With r²SCAN, we obtain for Mg$_{2}$Pd$_{5}$Pt$_{4}$ (space group P$\bar{1}$) a states at Fermi level with spin-orbit coupling of 0.93 per eV per atom.

Calculations on Y4TeS3 (space group P63/mmc) with r²SCAN yield an electrons per atom (filled shells, Y 4d) of 2.2, an electrons per atom (filled shells, Te 5s) of 1.6, a band centre from the Fermi level (filled shells, Te 5s) of -12.45 eV, an electrons per atom (filled shells, Te 5p) of 4.5, a band centre from the Fermi level (filled shells, Te 5p) of -4.06 eV and an electrons per atom (filled shells, S 3p) of 4.6.

With r²SCAN, we obtain for Mg$_{5}$S$_{6}$Sc (space group C2/m) a states at the Fermi level of 0.097 per eV per atom.

Calculations on the Hf$_{3}$S$_{6}$Sc (001) surface (space group C2/m) (Hf termination above 3 S) with r²SCAN yield a work function of 2.85 eV.

Calculations on Cl$_{4}$F$_{2}$PaRb$_{2}$ (space group C2/m) with r2SCAN+rVV10 yield an electron mass (along b) of 3.3 m_e.

With r2SCAN+rVV10 shifted to the HSE06 gap, we obtain for AgCeCl$_{6}$Tl (space group P$\bar{3}$1c) a refractive index at long wavelengths of 2.02, an electronic permittivity of 4.07, a refractive index at 589 nm of 2.49, a birefringence at long wavelengths of 0.071, a birefringence at 589 nm of 0.528 and an onset of direct absorption at 1 per μm of 1.90 eV.

With r²SCAN, we obtain for Ga$_{2}$SSe$_{3}$Tl$_{2}$ (space group Aea2) an energy of formation of -0.70 eV/atom.

Calculations on Au$_{2}$Ga$_{2}$In (space group P6$_{3}$/mmc) (+3% uniaxial strain parallel to [0001]) with rev-vdW-DF2 yield a volume of 21.0 Å³/atom.